Ir5Cu (P4/mmm)
functional: LAK
conventional cell volume (Z = 1): 85.77 Å³
volume per atom: 14.29 Å³

tetragonal cesium rhodium phosphide (CsRh₂P₂) (#139)
functional: r²SCAN+rVV10
conventional cell volume: 218.6 Å³
number of atoms in the cell: 10